TiCu2Au (No. 216); r2SCAN meta-GGA; absorption of a small sphere in water (400 to 700 nm): 15 μm²/μm³; absorption of a small sphere in water (700 to 1350 nm): 6.2 μm²/μm³